We ran r2SCAN on Zr9Co7In14 in Fm-3m and found that its partial DOS of Zr 4d states at E_F per eV and Zr atom is 0.28, its partial DOS of Co 3d states at E_F per eV and Co atom is 0.31, its partial DOS of In 5s states at E_F per eV and In atom is 0.026 and its partial DOS of In 5p states at E_F per eV and In atom is 0.17.